Simulation summary

At the DFT-r2SCAN level, PtRhNi2 (space group I-4m2) shows a net magnetic moment μ of 0.76 μ_B/atom.
According to DFT-r2SCAN, TaVSn (space group I4mm) has an ε2 at 0.5 eV excluding the intraband (Drude) term of 27, an ε2 at 0.75 eV excluding the intraband (Drude) term of 31, an ε2 at 1 eV excluding the intraband (Drude) term of 32, an ε2 at 1.25 eV excluding the intraband (Drude) term of 29, an ε2 at 1.5 eV excluding the intraband (Drude) term of 29 and an ε2 at 2 eV excluding the intraband (Drude) term of 24.